| Crystal | Symmetry | Theory | Remark | Result |
|---|---|---|---|---|
| Li6U2ZrN6 | No. 162 | r²SCAN | - | conventional cell volume 167.6 Å³; number of formula units Z 1 |
| BeZn3S2Se2 | No. 38 | r2SCAN+rVV10 | - | conventional cell volume (Z = 2) 312.1 Å³ |
| Sc3AlIn2F14 | No. 44 | PET-MAD-S 1.6 (machine-learned potential) | - | conventional cell volume (40 atoms) 541.1 Å³ |
| BaV2Cl6 | No. 162 | r2SCAN+U | - | conventional cell volume 246.5 Å³; number of atoms in the cell 9 |
| B19 MoIr | No. 51 | PW91 | - | conventional cell volume 59.91 Å³; number of atoms in the cell 4 |
| layered hexagonal AlN | - | rSCAN | - | conventional cell volume 38.89 Å³; number of atoms in the cell 4 |
| ordered Mg0.4Cd0.6S0.8Te0.2 | No. 160 | MACE-MPA-0 (machine-learned potential) | - | conventional cell volume (hexagonal axes) 819.4 Å³; number of atoms in the cell 30 |
| NbSi4C2Ge3 | No. 44 | MACE-MPA-0 (machine-learned potential) | - | conventional cell volume 328.3 Å³; number of atoms in the cell 20 |
| GaBP2 | No. 160 | GGA-PBE | - | conventional cell volume (hexagonal axes) 193.5 Å³; number of formula units Z 3 |
| PbHfTiSnO6 | No. 160 | r²SCAN | - | conventional cell volume (hexagonal axes) 403.8 Å³; number of atoms in the cell 30 |
| Sc11Cu4Al9 | No. 65 | r²SCAN | - | conventional cell volume 878.9 Å³; number of formula units Z 2 |
| Fe9Co2Ni | P4/mmm | SevenNet-0 (machine-learned potential) | - | conventional cell volume (12 atoms) 139.5 Å³ |
| half-Heusler YPtSb | - | r²SCAN | - | conventional cell volume (Z = 4) 285.5 Å³; volume per atom 23.80 Å³ |
| TiNiGe | No. 189 | r2SCAN+rVV10 | - | conventional cell volume 122.2 Å³; number of atoms in the cell 9; volume per atom 13.58 Å³ |
| RbBe2(BO3)F2 | R32 | r²SCAN | - | conventional cell volume (hexagonal axes) 337.2 Å³; number of atoms in the cell 27; volume per atom 12.49 Å³ |
| In2SbTe | No. 123 | r²SCAN | - | conventional cell volume 116.4 Å³; number of formula units Z 1; volume per atom 29.09 Å³ |
| Ca2CrSbO6 | No. 11 | PBE+U | - | conventional cell volume (20 atoms) 239.4 Å³ |
| Sr2CaRuO6 | Fm-3m | OFR2 | not the ground state | conventional cell volume 546.5 Å³; number of atoms in the cell 40; volume per atom 13.66 Å³ |
| Al3PSb2 | No. 156 | r²SCAN | - | conventional cell volume 157.8 Å³; number of atoms in the cell 6; volume per atom 26.30 Å³ |
| Ca2GeTe2F2 | P-4m2 | GGA-PBEsol | - | conventional cell volume (7 atoms) 160.2 Å³ |
| beta1-K2ThF6 | - | r2SCAN0 | - | conventional cell volume 140.8 Å³; number of atoms in the cell 9 |
| ZrNb2N3 | No. 139 | MACE-MPA-0 (machine-learned potential) | - | conventional cell volume (Z = 2) 138.4 Å³ |
| ordered Ge0.1Si0.9 | No. 160 | GGA-PBE | - | conventional cell volume (hexagonal axes, 30 atoms) 621.6 Å³ |
| Cd4SSe3 | R3m | Stillinger-Weber (force field) | - | conventional cell volume (hexagonal axes, 24 atoms) 646.8 Å³; volume per atom 26.95 Å³ |